{"formula": "FeCo7", "sg": "Immm", "xc": "DFT-r2SCAN", "unscreened plasma energy of free electrons [eV]": 7.78, "least unscreened plasma energy over polarisations [eV]": 7.32, "lowest plasmon [eV]": 15.47, "plasmonic quality −ε1/ε2 at 633 nm": 0.05, "sunlight absorbed by an opaque piece [%]": 30, "daylight through a 10 nm film [%]": 28}
{"formula": "La₂MoC₂", "sg": "Pnma, orthorhombic", "xc": "DFT-r2SCAN", "unscreened plasma energy of free electrons [eV]": 2.48, "least unscreened plasma energy over polarisations [eV]": 2.07, "lowest plasmon [eV]": 12.27, "sunlight absorbed by an opaque piece [%]": 52, "daylight through a 10 nm film [%]": 37, "width of hyperbolic range [eV]": 0.00}
{"formula": "Sc₃In₂Se₆", "sg": "C2/m, monoclinic", "xc": "r2SCAN+rVV10", "unscreened plasma energy of free electrons [eV]": 2.24, "least unscreened plasma energy over polarisations [eV]": 1.72, "lowest plasmon [eV]": 10.19, "sunlight absorbed by an opaque piece [%]": 68, "daylight through a 10 nm film [%]": 50, "width of hyperbolic range [eV]": 0.00}
{"formula": "Ca2Pt4P3", "sg": "I-4m2", "xc": "DFT-r2SCAN", "unscreened plasma energy of free electrons [eV]": 3.03, "least unscreened plasma energy over polarisations [eV]": 1.95, "sunlight absorbed by an opaque piece [%]": 50, "daylight through a 10 nm film [%]": 34, "mean interband ε2 from 800 to 2500 nm": 21}
{"formula": "Y₂NiZn₇", "sg": "P4̄m2, tetragonal", "xc": "DFT-r2SCAN", "unscreened plasma energy of free electrons [eV]": 5.55, "least unscreened plasma energy over polarisations [eV]": 4.40, "lowest plasmon [eV]": 13.23, "plasmonic quality −ε1/ε2 at 633 nm": 0.99, "sunlight absorbed by an opaque piece [%]": 29, "daylight through a 10 nm film [%]": 40}
{"formula": "MgScZrS₄", "sg": "Imma, orthorhombic", "xc": "DFT-r2SCAN", "unscreened plasma energy of free electrons [eV]": 2.76, "least unscreened plasma energy over polarisations [eV]": 2.18, "lowest plasmon [eV]": 1.47, "width of clear window above plasmon [eV]": 1.37, "sunlight absorbed by an opaque piece [%]": 74, "daylight through a 10 nm film [%]": 91}
{"formula": "MgZn6Ga12", "sg": "R-3", "xc": "DFT-r2SCAN", "unscreened plasma energy of free electrons [eV]": 5.74, "least unscreened plasma energy over polarisations [eV]": 5.61, "lowest plasmon [eV]": 13.39, "plasmonic quality −ε1/ε2 at 633 nm": 1.5, "sunlight absorbed by an opaque piece [%]": 16, "daylight through a 10 nm film [%]": 12}
{"formula": "Y₃RuIr₂In₂Sn", "sg": "Amm2, orthorhombic", "xc": "DFT-r2SCAN", "unscreened plasma energy of free electrons [eV]": 2.78, "least unscreened plasma energy over polarisations [eV]": 2.33, "lowest plasmon [eV]": 14.32, "plasmonic quality −ε1/ε2 at 633 nm": 0.07, "sunlight absorbed by an opaque piece [%]": 43, "daylight through a 10 nm film [%]": 30}
{"formula": "HfRu₄Al₃", "sg": "Pmmm, orthorhombic", "xc": "DFT-r2SCAN", "unscreened plasma energy of free electrons [eV]": 5.33, "least unscreened plasma energy over polarisations [eV]": 4.46, "lowest plasmon [eV]": 19.44, "sunlight absorbed by an opaque piece [%]": 45, "daylight through a 10 nm film [%]": 41, "width of hyperbolic range [eV]": 0.00}
{"formula": "RhGeSe4", "sg": "C2/m", "xc": "r2SCAN+rVV10", "unscreened plasma energy of free electrons [eV]": 3.03, "least unscreened plasma energy over polarisations [eV]": 1.88, "lowest plasmon [eV]": 20.64, "sunlight absorbed by an opaque piece [%]": 53, "daylight through a 10 nm film [%]": 24, "width of hyperbolic range [eV]": 0.00}
{"formula": "Sr₂NiSi₃", "sg": "Pmm2, orthorhombic", "xc": "DFT-r2SCAN", "unscreened plasma energy of free electrons [eV]": 3.37, "least unscreened plasma energy over polarisations [eV]": 2.44, "lowest plasmon [eV]": 13.23, "sunlight absorbed by an opaque piece [%]": 57, "daylight through a 10 nm film [%]": 40, "width of hyperbolic range [eV]": 0.00}
{"formula": "NaCl-type ThGe", "xc": "DFT-r2SCAN", "unscreened plasma energy of free electrons [eV]": 1.70, "lowest plasmon [eV]": 11.40, "sunlight absorbed by an opaque piece [%]": 52, "daylight through a 10 nm film [%]": 33, "mean interband ε2 from 800 to 2500 nm": 27}